First-principles data

## NNbRu (space group P4/nmm)
r2SCAN+rVV10 results
density of states within about 0.2 eV of the Fermi energy: 0.660 states/eV per atom

## Mo2Rh3RuSi2 (space group I4mm), ε_[110] = -2.4%, uniaxial
r²SCAN results
density of states within about 0.2 eV of the Fermi energy: 0.420 states/eV per atom
E_strain: 11.84 meV/atom
uniaxial normal stress (compression negative): -12.12 GPa

## BaCdIrZn6 (space group P3m1)
BLYP results
density of states within about 0.2 eV of the Fermi energy: 0.410 states/eV per atom

## Hf2Ir3Y2 (space group R-3m)
MS2 results
density of states within about 0.2 eV of the Fermi energy: 0.358 states/eV per atom

## CaMgPd2Zn (space group I-4m2)
LDA results
density of states within about 0.2 eV of the Fermi energy: 0.360 states/eV per atom

## L12 TiCo3 (space group Pm-3m), +1.5% uniaxial strain along [111]
TASK results
remark: doubtful
density of states within about 0.2 eV of the Fermi energy: 0.790 states/eV per atom
Fermi velocity averaged over the Fermi surface: 2.913 10⁵ m/s
DOS spin polarization near E_F: -91.26 %
max. atomic spin moment m_s: 1.288 μ_B

## STeW (space group P2/m), lattice parameters set to TiSTe values
r²SCAN results
density of states within about 0.2 eV of the Fermi energy: 0.440 states/eV per atom

## GaLa2NiSi2 (010) surface (space group Imm2), slab thickness = 6.3 Å
GGA-PBEsol results
density of states within about 0.2 eV of the Fermi energy: 0.941 states/eV per atom

## ZrMo2CN2 (space group I4mm), on the lattice of ZrNb2CN2
LDA results
density of states within about 0.2 eV of the Fermi energy: 0.456 states/eV per atom

## Mn2IrAl (space group F-43m), (110) surface, 6.2 Å film
GGA-PBEsol results
density of states within about 0.2 eV of the Fermi energy: 1.095 states/eV per atom
DOS spin polarization near E_F: 5.67 %
max. atomic spin moment m_s: 3.409 μ_B

## TiFeCuAl (space group F-43m), (110) surface, 12.4 Å film
GGA-PBEsol results
density of states within about 0.2 eV of the Fermi energy: 0.849 states/eV per atom

## tantalum diselenide (space group R3m), under 6 GPa pressure
LDA results
density of states within about 0.2 eV of the Fermi energy: 0.746 states/eV per atom
Fermi velocity averaged over the Fermi surface: 3.053 10⁵ m/s